DFT results

PBEsol+SOC run on Mo1 Rh1 Ta2 [Fm-3m, #225] finished: high-energy cut-off of the phonon spectrum = 29 meV